Simulation summary

KGeSb (R3m) by PET-OMat-S (machine-learned potential) → bulk modulus K 24 GPa